r²SCAN predicts that a F-for-O substitution neighboring a Ge-for-In substitution in bixbyite In$_{2}$O$_{3}$ has a lowest energy found relative to the nearest-neighbour configuration for defects 3.83 Å apart in charge state +2 of 0.32 eV, a lowest energy found relative to the nearest-neighbour configuration for defects 4.03 Å apart in charge state +2 of 0.30 eV, a lowest energy found relative to the nearest-neighbour configuration for defects 4.28 Å apart in charge state +2 of 0.27 eV, a lowest energy found relative to the nearest-neighbour configuration for defects 4.3 Å apart in charge state +2 of 0.25 eV, a lowest energy found relative to the nearest-neighbour configuration for defects 4.31 Å apart in charge state +2 of 0.31 eV and a lowest energy found relative to the nearest-neighbour configuration for defects 4.34 Å apart in charge state +2 of 0.32 eV.

r²SCAN predicts that a P-for-S substitution neighboring a Re-for-Mo substitution in 2H-MoS$_{2}$ has a lowest energy found relative to the nearest-neighbour configuration for defects 3.98 Å apart in charge state 0 of 0.27 eV, a lowest energy found relative to the nearest-neighbour configuration for defects 4.61 Å apart in charge state 0 of 0.49 eV and a lowest energy found relative to the nearest-neighbour configuration for defects 5.08 Å apart in charge state 0 of 0.29 eV.

r²SCAN predicts that Bi at a substitutional site neighboring In at a substitutional site in diamond cubic Si [Fd$\bar{3}$m] has a lowest energy found relative to the nearest-neighbour configuration for defects 3.85 Å apart in charge state 0 of 0.34 eV, a lowest energy found relative to the nearest-neighbour configuration for defects 4.52 Å apart in charge state 0 of 0.30 eV and a lowest energy found relative to the nearest-neighbour configuration for defects 5.45 Å apart in charge state 0 of 0.38 eV.

r²SCAN predicts that a C-for-P substitution neighboring a Sn-for-In substitution in zinc blende InP [F$\bar{4}$3m] has a lowest energy found relative to the nearest-neighbour configuration for defects 4.9 Å apart in charge state 0 of 0.20 eV.

r²SCAN predicts that a N-for-O substitution neighboring a vacant O site in rhombohedral AlLaO$_{3}$ [R$\bar{3}$c] has a lowest energy found relative to the nearest-neighbour configuration for defects 3.57 Å apart in charge state +1 of 0.42 eV, a lowest energy found relative to the nearest-neighbour configuration for defects 4.03 Å apart in charge state +1 of 0.43 eV, a lowest energy found relative to the nearest-neighbour configuration for defects 4.56 Å apart in charge state +1 of 0.34 eV, a lowest energy found relative to the nearest-neighbour configuration for defects 4.74 Å apart in charge state +1 of 0.35 eV, a lowest energy found relative to the nearest-neighbour configuration for defects 4.93 Å apart in charge state +1 of 0.34 eV and a lowest energy found relative to the nearest-neighbour configuration for defects 5.36 Å apart in charge state +1 of 0.27 eV.